DFT results

Pd2TaAl [P4/mmm] by r2SCAN → ρλ along the worst axis 11.5 ×10⁻¹⁶ Ω m²
NbFeB2 [Pnma], double counting: fixed, bands: pbesol, kelvin: 300 by PBEsol+DMFT at 300 K with a fixed double counting, paramagnetic → energy gap from paramagnetic DMFT 0.0 eV, DMFT mass renormalization 2.48, DMFT-calculated electronic heat capacity coefficient per f.u. 24.3 mJ/(mol K²), maximum persistent local magnetic moment along one axis in the paramagnetic state (DMFT) 0.66 μ_B, maximum root-mean-square z component of the instantaneous local moment in DMFT 1.88 μ_B
Pd1 Yb1 Zn1 [Pnma], (001)-oriented surface, 7.8 Å film by PBEsol → surface formation energy 1.30 J m-2
Rh7 Sn3 [C2/m] by r2SCAN → interband ε2 at 3 eV 13, interband ε2 at 5 eV 7.2